DFT results

Q: What does DFT-HSE06 give for K₃HPo (Pm3̄m, cubic)?
A: The calculated Eg^dir is 3.37 eV, the calculated Eg (with SOC) is 2.72 eV and the calculated lowest direct energy gap with spin–orbit effects is 2.72 eV.

Task: estimate the GW (G₀W₀@r2SCAN) result for post-aragonite SrCO3 (Pmmn).
Answer: calculated Eg^dir 8.27 eV, quasiparticle renormalization factor Z at the VBM 0.80, renormalisation factor Z at the conduction-band minimum 0.84, calculated Eg (with SOC) 8.10 eV and calculated lowest direct energy gap with spin–orbit effects 8.27 eV